With HSE, we obtain for MgTi2O4 (space group P1) a calculated minimum direct band gap of 2.04 eV.